Calculated properties

Task: estimate the HSE06 result for YHfCoAs₂ [#186].
Answer: calculated smallest direct gap 0.304 eV

Q: What does HSE06 give for NaPbCl₃ [#6]?
A: The calculated smallest direct gap is 4.688 eV.

Task: estimate the B3PW91 result for LaBiO₂S [#107].
Answer: calculated smallest direct gap 3.186 eV

Task: estimate the HSE06 result for MgLi₂SiS₄ [#121].
Answer: calculated smallest direct gap 4.568 eV and median energy of optical transitions 8.615 eV

Task: estimate the LDA result for NaSbSe2 [R-3m] (+1.5% biaxial strain in the (11-20) plane).
Answer: calculated smallest direct gap 0.853 eV
Experiment gives unstrained NaSbSe2 (Fm-3m) a band gap of 1.3 eV (298 K, approximate).

Task: estimate the HSE06 result for AgCuCdSiSe₄ [#82] (lattice fixed to that of AgCuZnSiSe₄).
Answer: calculated smallest direct gap 1.665 eV

Task: estimate the HSE06 result for Cs₂SeI₄ [#139] (biaxial ε_∥ = -2.4%, (001) plane).
Answer: calculated smallest direct gap 2.593 eV, strain energy 2.238 meV/atom and average in-plane normal stress (+ tensile, − compressive) -0.287 GPa

Task: estimate the HSE06 result for SnGeBi₂Te₅ [#160] (+1.6% axial strain in the [11̄00] direction).
Answer: calculated smallest direct gap 0.422 eV

Q: What does PBE0@PBE give for Y₂HfO₅ [#63] (biaxial ε_∥ = -1.2%, (001) plane)?
A: The calculated smallest direct gap is 6.807 eV.

Q: What does QSGW give for LaAlP₂O₆ [#166] (at 10 gigapascals) (remark: doubtful: the k-points may have missed a band edge, or a crossing of bands)?
A: The calculated smallest direct gap is 6.381 eV.

Task: estimate the r²SCAN result for Rb2AuCl [Cmcm] (-2.4% uniaxial strain along [010]).
Answer: calculated smallest direct gap 0.737 eV

Task: estimate the HSE06 result for MgZn₂S₃ [#156] (lattice fixed to that of MgZn₂Se₃).
Answer: calculated smallest direct gap 2.873 eV